DFT results

r2SCAN predicts that the (110) surface of rock-salt CaS [Fm-3m] (ending in CaS over CaS, from the bulk band edges) has a surface electron affinity of 2.32 eV. r2SCAN+rVV10 predicts that a (0001)-oriented surface of tetradymite (Bi2Te2S) [R-3m, no. 166] (Te-terminated, with Bi beneath, from the bulk band edges) has a surface electron affinity of 4.63 eV.